First-principles data

When hexagonal YSi2 (P6/mmm) is calculated with r²SCAN+rVV10, the density ρ is 4.24 g/cm3, the energy relative to the most stable decomposition products is 91 meV per atom, the energy of cohesion is 5.24 eV/atom and the N(E_F) is 0.61 per eV per atom. As measured, YSi2 (P6/mmm) has a density of 4.265 g/cm³ (hexagonal, X-ray).
We ran r²SCAN+U+rVV10 on tetragonal WK2NCl5 (I4mm) and found that its density ρ is 3.36 g/cm3 and its energy relative to the most stable decomposition products is 155 meV per atom.